Nb₂Rh₅Pt₅ (space group C2/m)
functional: r2SCAN meta-GGA
Vzz at the Nb nucleus: 2.65 ×10²¹ V/m²
ηQ(Nb): 0.12
Nb quadrupolar coupling constant CQ (absolute value): 20.5 MHz
Nb NQR frequency ν_NQR (highest line): 3.42 MHz

BaSnF6 (space group Fm-3m), (001) surface, 13.6 Å film
functional: LAK
surface IP: 9.2 eV